With anisotropic Eliashberg theory in r²SCAN, we obtain for Zr8ON7 in Fm-3m an anisotropic Eliashberg T_c (r2SCAN) of 12.8 K. Calculations on ordered Hf0.5Ti0.5N in R-3m with anisotropic Eliashberg theory in r²SCAN yield an anisotropic Eliashberg T_c (r2SCAN) of 11.4 K. Calculations on Mg3Pt5 in Cmmm with anisotropic Eliashberg theory in r²SCAN yield an anisotropic Eliashberg T_c (r2SCAN) of 0.0 K.